Computed values

formula  space group  case  measured  theory  remark  result
C7H5ClN4  P-1  -  -  r²SCAN+rVV10 shifted to the HSE06 gap  -  long-wavelength refractive index 1.83; electronic dielectric constant 3.34; real refractive index (589 nm) 1.88; optical birefringence (λ → ∞) 0.570; birefringence value (Δn) at λ = 589 nm 0.649; Abbe number 19
Ti2LiSn  Cmmm  -  -  PBEsol  -  crystallographic density D_x 5.487 g/cm^3; average nearest-neighbor distance ⟨d_NN⟩ 2.787 angstrom; average bond length from Li to its 12 closest atoms 2.876 angstrom
Y3GaS6  Cmc2_1  600 K  -  r²SCAN  -  phonon frequency below which 50% of the heat is carried 46 1/cm; phonon frequency below which 90% of the heat is carried 107 1/cm
Ba2YbReO6  Fm-3m  -  -  r²SCAN  -  cell volume per atom 14.5 Å3/atom
Rb3Ca2F7  I4/mmm  -  -  r²SCAN  -  energy above the convex hull 4 meV per atom; energy of cohesion 4.62 eV per atom; crystallographic density D_x 3.46 g/cm^3
Li4NiTiO6  C2  -  -  r²SCAN+U  -  energy above the convex hull 16 meV per atom; crystallographic density D_x 3.80 g/cm^3
GeV4S8  F-43m  -  -  r²SCAN  -  mean combined spin moment of each V atom and the polarization it induces 1.55 μ_B
LaMoN3  R3c  -  -  r²SCAN shifted to the HSE06 gap  -  computed energy difference ΔE (absorption onset minus band gap) 0.37 eV; direct absorption onset at α = 10 μm⁻¹ 2.64 eV; α_dir(589 nm) 0.00 per μm; ideal solar cell efficiency for a 0.5 μm thick absorber with direct absorption only 12.5 %
CoNi6Cu2  P-6m2  -  -  r²SCAN+SOC  -  magnetization due to electron spin 0.67 T
Zr6PdZn  I4/mmm  -  -  r²SCAN  -  hyperbolic window width 0.00 eV; mean interband ε″ (800–2500 nm) 55
HfRhCu2(101) surface  I4/mmm  a half layer of Hf termination above Cu  -  r²SCAN  -  out-of-plane displacement of outer hafnium atoms (positive away from the slab centre) -0.31 angstrom
Sc3Se4  R-3m  -  -  r²SCAN+rVV10  -  volume-specific absorption cross-section σ_abs/V of a small sphere in H₂O (400–700 nm) 6.0 μm²/μm³; volume-specific absorption cross-section σ_abs/V of a small sphere in H₂O (700–1350 nm) 9.2 μm²/μm³
ScRuIn5  P4/mmm  -  -  r²SCAN  -  unscreened intraband plasma energy 4.32 eV; minimum principal-axis bare plasma energy ħω_p,min 4.10 eV; lowest plasmon energy 12.62 eV; percentage of solar radiation absorbed by an opaque slab 43 %; VLT (10 nm film) 21 %; hyperbolic window width 0.00 eV
CdSiP2  I-42d  +1.5% biaxial (001) strain at constant perpendicular cell length  unstrained CdSiP2 (I-42d): smallest direct gap 2.65 eV (298 K)  RS-DDH  -  computed E_g (direct) 1.924 eV
ordered Rb0.5K2Li0.5As  R-3m  -  -  LAK  -  m_e* 0.19 m0
InTe  Fm-3m  no spin  InTe (6-coordinate, Fm-3m): bulk modulus 69.7 GPa  r²SCAN+rVV10  -  bulk modulus B 50 GPa
ZrSc3In2Al2  I4mm  -  -  MS-B86bl  -  cell volume per atom 21.0 Å3/atom
Cr3PdN  P-4m2  -  -  r²SCAN  -  bulk modulus B 148 GPa
Sc6Ge2BiTe3  C2/m  -  -  r²SCAN  -  shear modulus of elasticity 43.9 GPa; Young's modulus 109 GPa; Poisson's ratio (μ) 0.24; crystallographic density D_x 5.71 g/cm^3; bulk modulus −V(∂P/∂V) 69.0 GPa; universal elastic anisotropy (A_U) 0.37
Mg2Ta2O7  P-1  holes  -  HSE06+SOC  -  largest ratio of power factor to scattering time at 300 K 13 ×10¹⁰ W/(m K² s); largest ratio of power factor to scattering time at 600 K 25 ×10¹⁰ W/(m K² s); largest ratio of power factor to scattering time at 900 K 29 ×10¹⁰ W/(m K² s)
In6AlP6As  R3m  neutral interstitial lithium, 42-atom supercell, elemental reference states  -  LDA  doubtful: it includes the strain energy of another functional's geometry  E_f -0.28 eV
Y2AgSi  Amm2  -  -  r²SCAN  -  elastic stiffness C44 37.2 GPa; elastic stiffness C55 56.2 GPa; elastic stiffness C66 62.8 GPa
RbSm2Ag3Se5  Cmcm  -  -  r²SCAN+rVV10  -  mean atoms-in-molecules (AIM) charge on Rb 0.82 e; mean atoms-in-molecules (AIM) charge on Ag 0.23 e; mean atoms-in-molecules (AIM) charge on Sm 1.85 e; mean atoms-in-molecules (AIM) charge on Se -1.05 e
Ca2Cu3  P-3m1  -  -  r²SCAN+rVV10  -  cell volume per atom 23.3 Å3/atom